{"compound": "monoclinic W2Mg3TeO12", "space_group": "#13", "system": "element: Te", "method": "r²SCAN, harmonic", "ratio of the lowest phonon gap's upper edge to its lower (1 if there is no gap) by r2SCAN": 1.02, "zero-point energy by r2SCAN [meV per atom]": 77.1, "vibrational entropy at 298 K by r2SCAN [J/(mol K)]": 292, "mean frequency of Te's vibrations by r2SCAN [cm⁻¹]": 258, "mean force constant of Te by r2SCAN [N/m]": 755, "root-mean-square displacement of Te along one axis at 0 K by r2SCAN [Å]": 0.0278}
{"compound": "Cs2AgBi", "space_group": "Cmcm", "method": "r²SCAN+rVV10, harmonic", "ratio of the lowest phonon gap's upper edge to its lower (1 if there is no gap) by r2SCAN": 1.56, "zero-point energy by r2SCAN [meV per atom]": 11.2, "vibrational entropy at 298 K by r2SCAN [J/(mol K)]": 240.0}
{"compound": "rhombohedral BaNa2K2Sb2", "space_group": "#166", "system": "element: Ba", "method": "r²SCAN, harmonic", "ratio of the lowest phonon gap's upper edge to its lower (1 if there is no gap) by r2SCAN": 1.3, "zero-point energy by r2SCAN [meV per atom]": 18.5, "vibrational entropy at 298 K by r2SCAN [J/(mol K)]": 329.0, "mean frequency of Ba's vibrations by r2SCAN [cm⁻¹]": 63, "mean force constant of Ba by r2SCAN [N/m]": 41}
{"compound": "trigonal TiZr2O3S3", "space_group": "#157", "method": "r²SCAN+D4, harmonic", "ratio of the lowest phonon gap's upper edge to its lower (1 if there is no gap) by r2SCAN": 1.04, "zero-point energy by r2SCAN [meV per atom]": 55.0, "vibrational entropy at 298 K by r2SCAN [J/(mol K)]": 198.0}
{"compound": "elpasolite dipotassium sodium aluminum hexafluoride (K2NaAlF6)", "method": "r²SCAN, harmonic", "ratio of the lowest phonon gap's upper edge to its lower (1 if there is no gap) by r2SCAN": 1.04, "zero-point energy by r2SCAN [meV per atom]": 50.4, "vibrational entropy at 298 K by r2SCAN [J/(mol K)]": 254, "frequency of the octahedra's tilt (negative if imaginary) by r2SCAN [cm⁻¹]": 64}
{"compound": "LiTmO2", "space_group": "I41/amd", "method": "r²SCAN, harmonic", "ratio of the lowest phonon gap's upper edge to its lower (1 if there is no gap) by r2SCAN": 1, "zero-point energy by r2SCAN [meV per atom]": 55.9, "vibrational entropy at 298 K by r2SCAN [J/(mol K)]": 91.2}
{"compound": "orthorhombic MDH (Mg(OH)2)", "space_group": "#31", "experiment": "Mg(OH)2 (P-3m1): standard entropy 63.1 J/(mol K) (298 K, heat capacity calorimetry); Mg(OH)2 (brucite, P-3m1): heat capacity 77.03 J/(mol K) (298 K)", "method": "r²SCAN+D3, harmonic", "ratio of the lowest phonon gap's upper edge to its lower (1 if there is no gap) by r2SCAN": 3.47, "zero-point energy by r2SCAN [meV per atom]": 168.8, "vibrational entropy at 298 K by r2SCAN [J/(mol K)]": 59.0, "harmonic heat capacity at 298 K by r2SCAN [J/(mol K)]": 71.0}
{"compound": "cubic AlTeBr3Cl4", "space_group": "#198", "method": "r²SCAN+D4, harmonic", "ratio of the lowest phonon gap's upper edge to its lower (1 if there is no gap) by r2SCAN": 1.14, "zero-point energy by r2SCAN [meV per atom]": 29.1, "vibrational entropy at 298 K by r2SCAN [J/(mol K)]": 391.5}
{"compound": "rhombohedral nickel(III) fluoride (NiF3)", "space_group": "#148", "method": "harmonic phonons (r²SCAN, with PBE+U's Born charges)", "ratio of the lowest phonon gap's upper edge to its lower (1 if there is no gap) by r2SCAN": 1.09, "zero-point energy by r2SCAN [meV per atom]": 61.9, "vibrational entropy at 298 K by r2SCAN [J/(mol K)]": 77.2, "harmonic heat capacity at 298 K by r2SCAN [J/(mol K)]": 79.2}
{"compound": "monoclinic Zn2Na3SbO6", "space_group": "#12", "method": "r²SCAN, harmonic", "ratio of the lowest phonon gap's upper edge to its lower (1 if there is no gap) by r2SCAN": 1, "zero-point energy by r2SCAN [meV per atom]": 58.5, "vibrational entropy at 298 K by r2SCAN [J/(mol K)]": 247}
{"compound": "hexagonal CuKTe", "space_group": "#194", "system": "element: Cu", "method": "r²SCAN+rVV10, harmonic", "ratio of the lowest phonon gap's upper edge to its lower (1 if there is no gap) by r2SCAN": 1, "zero-point energy by r2SCAN [meV per atom]": 21.4, "vibrational entropy at 298 K by r2SCAN [J/(mol K)]": 126.6, "mean frequency of Cu's vibrations by r2SCAN [cm⁻¹]": 124, "mean force constant of Cu by r2SCAN with dispersion forces [N/m]": 67, "root-mean-square displacement of Cu along one axis at 0 K by r2SCAN [Å]": 0.0512}
{"compound": "NbO(PO4)", "space_group": "Imm2", "method": "r²SCAN, harmonic", "ratio of the lowest phonon gap's upper edge to its lower (1 if there is no gap) by r2SCAN": 1.05, "zero-point energy by r2SCAN [meV per atom]": 91.1, "vibrational entropy at 298 K by r2SCAN [J/(mol K)]": 109.9}
{"compound": "trigonal Be2MgP2", "space_group": "#164", "method": "r²SCAN+rVV10, harmonic", "ratio of the lowest phonon gap's upper edge to its lower (1 if there is no gap) by r2SCAN": 1.09, "zero-point energy by r2SCAN [meV per atom]": 62.1, "vibrational entropy at 298 K by r2SCAN [J/(mol K)]": 92.0}
{"compound": "rhombohedral PaRa2TlO6", "space_group": "#148", "method": "r²SCAN, harmonic", "ratio of the lowest phonon gap's upper edge to its lower (1 if there is no gap) by r2SCAN": 1.19, "zero-point energy by r2SCAN [meV per atom]": 42.0, "vibrational entropy at 298 K by r2SCAN [J/(mol K)]": 316}
{"compound": "rhombohedral Ca4HF8", "space_group": "#166", "method": "r²SCAN, harmonic", "ratio of the lowest phonon gap's upper edge to its lower (1 if there is no gap) by r2SCAN": 1.3, "zero-point energy by r2SCAN [meV per atom]": 61.1, "vibrational entropy at 298 K by r2SCAN [J/(mol K)]": 286}
{"compound": "orthorhombic vanadyl trifluoride (VOF3)", "space_group": "#44", "method": "r²SCAN+D4, harmonic", "ratio of the lowest phonon gap's upper edge to its lower (1 if there is no gap) by r2SCAN": 1.12, "zero-point energy by r2SCAN [meV per atom]": 66.6, "vibrational entropy at 298 K by r2SCAN [J/(mol K)]": 116.5}